Simulation summary

We ran r2SCAN with spin-orbit coupling on rock-salt YAs in Fm-3m, cubic and found that its signed inversion gap at the r2SCAN level (positive if normal, negative if inverted) is 0.54 eV.